formula  space group  system  theory  remark  result
Sr$_{2}$ZnSbP  P2$_{1}$/m  T = 300 K  r2SCAN+rVV10  -  lattice thermal conductivity within one 100 nm grain (a) 1.0 W/(m K); lattice thermal conductivity within one 100 nm grain (b) 2.8 W/(m K); lattice thermal conductivity within one 100 nm grain (c) 1.0 W/(m K)
ordered Ga$_{0.2}$Al$_{0.8}$Sb  I$\bar{4}$m2  (100) face, 4.4 Å thick layer  HSE06  -  surface electron affinity 3.52 eV
Tl$_{6}$MgI$_{2}$Br$_{6}$  Fm$\bar{3}$m  -  r2SCAN+rVV10  -  energy above hull 78 meV/atom; cohesive energy 2.82 eV/atom; density 5.58 g/cm³; formation energy with spin-orbit coupling -0.904 eV/atom
PtAl$_{4}$Si  R$\bar{3}$m  -  MACE-MPA-0 (machine-learned potential)  -  elastic constant C44 36.76 GPa; Poisson's ratio (Hill average) 0.334; longitudinal speed of sound in a polycrystal 5.220 km/s; transverse speed of sound in a polycrystal 2.606 km/s; elastic Debye temperature 335.1 K
PdAgAuSn2  P4/nmm  -  r2SCAN  -  electrons per atom (filled shells, Sn 5s) 1.6; band centre from the Fermi level (filled shells, Sn 5s) -7.15 eV; electrons per atom (filled shells, Sn 5p) 2.5; band centre from the Fermi level (filled shells, Sn 5p) -3.64 eV
ScZr$_{2}$In  I4/mmm  -  r2SCAN  -  mean Bader basin volume (Sc) 13.7 Å³; mean Bader basin volume (Zr) 22.5 Å³; mean Bader basin volume (In) 31.3 Å³
YTlSe$_{2}$  P6$_{3}$/mmc  -1% biaxial strain parallel to (0001)  r2SCAN  -  theoretical smallest direct gap 2.618 eV
rhodonite (CaMn$_{4}$Si$_{5}$O$_{15}$)  -  (01$\bar{1}$) face, terminated by half a layer of O over Mn (out of MnO), O (out of MnO), half a layer of O and Si, from the bulk band edges  r2SCAN+U  -  surface electron affinity 2.56 eV
B₆N₆Zn  P-1  -  r2SCAN  -  density 2.19 g/cm³; energy above competing phases 79 meV/atom; cohesive energy 6.37 eV/atom
NaMn$_{5}$Br$_{12}$  C2/m  -  r2SCAN+U+rVV10  -  electrons per atom (filled shells, Mn 3d) 5.2; band centre from the valence band top (filled shells, Mn 3d) -3.41 eV; electrons per atom (filled shells, Br 4p) 5.5; band centre from the valence band top (filled shells, Br 4p) -2.16 eV
SrCaYBiO$_{6}$  P2$_{1}$  -  r2SCAN with independent particles and HSE06's gap, where absorption reaches 1 per μm  by direct transitions alone, 0.32 eV above the indirect gap  photon energy at which absorption reaches 1 per μm 4.15 eV
LaSc$_{2}$Te$_{4}$  Cmcm  -  r2SCAN+rVV10  -  quadrupole coupling size (Sc) 4.08 MHz; highest NQR line (Sc) 0.874 MHz
C$_{10}$H$_{14}$N$_{4}$NiO$_{10}$  P$\bar{1}$  under an applied pressure of 2 GPa  HSE06  -  theoretical band gap 3.95 eV
stannite CZTS  -  conduction electrons  r2SCAN with spin–orbit coupling  The undoped crystal's own electrons and holes change the coefficient by 10 μV/K or more up to 10¹⁸ per cm³ at 600 K and up to 10¹⁹ at 900 K, and the second set's often at heavier doping and lower temperature too. Those values hang on the gap, and on giving electrons and holes the same relaxation time. r2SCAN usually makes a gap too narrow. HSE06 gives these bands a gap of 1.16 eV  highest power factor over relaxation time (300 K) 3.9 ×10¹⁰ W/(m K² s); highest power factor over relaxation time (600 K) 13 ×10¹⁰ W/(m K² s); highest power factor over relaxation time (900 K) 23 ×10¹⁰ W/(m K² s)
2H-SiC  P63mc  B on C's site, in the growth that favours it most  r2SCAN with HSE06 band edges  -  formation energy with Fermi level at valence band top (charge +2) 2.75 eV; formation energy with Fermi level at valence band top (charge 0) 2.08 eV; formation energy with Fermi level at valence band top (charge -1) 2.90 eV
corundum-type V2O3  R-3c  +0.8% uniaxial strain along [0001]  HSE06  -  net magnetic moment 0.80 μB/atom
Na$_{2}$PbNpBr$_{8}$  P2/m  -  r2SCAN+rVV10  -  energy above hull 51 meV/atom; cohesive energy 3.34 eV/atom; density 4.72 g/cm³; formation energy with spin-orbit coupling -1.479 eV/atom
Sr$_{4}$Sn$_{4}$O$_{11}$  P1  -  r2SCAN shifted to the HSE06 gap  -  theoretical onset above band gap 0.18 eV; onset of direct absorption at 10 per μm 2.22 eV; direct absorption at 589 nm 0.00 per μm; efficiency of an ideal solar cell 0.5 μm thick by direct absorption 18.2 %
tantalum dioxide  I4$_{1}$/a  -  r2SCAN with spin–orbit coupling  The undoped crystal's own electrons and holes change the coefficient by 10 μV/K or more up to 10¹⁹ per cm³ at 600 K and up to 10²⁰ at 900 K, and the second set's often at heavier doping and lower temperature too. Those values, of which some even have their sign reversed, hang on the gap, and on giving electrons and holes the same relaxation time. r2SCAN usually makes a gap too narrow. HSE06 gives these bands a gap of 1.32 eV; The holes are so heavy that they may hop rather than move in bands, which the calculation assumes  undoped Seebeck coefficient (600 K) -303 μV/K; undoped Seebeck coefficient (900 K) -218 μV/K
RTP (rubidium titanyl phosphate)  -  point defect F$_\text{O}$, Wyckoff position 4a (0.22, 0.55, 0.68)  r2SCAN with HSE06 band edges  -  zero phonon line (hole capture at charge 0) 3.96 eV; relaxation energy (hole capture at charge 0) 0.59 eV; mean phonon energy (hole capture at charge 0) 92 meV; lower bound on the Huang Rhys factor (hole capture at charge 0) 6.5; classical barrier to nonradiative capture (hole capture at charge 0) 4.76 eV; emission peak if radiative (hole capture at charge 0) 3.36 eV
Tl2TiBr2Cl4  C2/m  -  r2SCAN+rVV10  -  electron density of states mass 3.8 m_e; effective density of conduction states at 300 K 1.9e+20 per cm³; distance to the next conduction band 0.00 eV; hole mass 1.2 m_e; hole density of states mass 2.5 m_e; effective density of valence states at 300 K 9.8e+19 per cm³
MoNiP8  P-31c  -  r2SCAN with spin–orbit coupling  The undoped crystal's own electrons and holes change the coefficient by 10 μV/K or more up to 10²¹ per cm³ at 300 K, up to 10²¹ at 600 K and up to 10²¹ at 900 K, and the second set's often at heavier doping and lower temperature too. Those values hang on the overlap, and on giving electrons and holes the same relaxation time. r2SCAN can close a real gap. HSE06 gives these bands no gap  undoped Seebeck coefficient (a, 300 K) 36 μV/K; undoped Seebeck coefficient (a, 600 K) 44 μV/K; undoped Seebeck coefficient (a, 900 K) 51 μV/K; undoped Seebeck coefficient (c, 300 K) -14 μV/K; undoped Seebeck coefficient (c, 600 K) -27 μV/K; undoped Seebeck coefficient (c, 900 K) -28 μV/K
BeTe(110) (F$\bar{4}$3m)/MgO(100) (Fm$\bar{3}$m) interface  -  -  r2SCAN+rVV10 with HSE06 band edges  -  valence offset (film less substrate) 0.711 eV; conduction offset (film less substrate) -3.60 eV
AlP(110)–LaPd$_{3}$ interface  -  -  r2SCAN  -  interface energy 0.46 J/m²